Ti2HfS6 (C2/m); r²SCAN+D3(BJ); mean Ti-site bond distance (CN = 6) 2.431 Å